Simulation summary

With r²SCAN + spin-orbit coupling, we obtain for orthorhombic Zn₂GaO₂N (Cmc2₁) a undoped Seebeck coefficient with scattering by density of states (900 K) of -839 μV/K.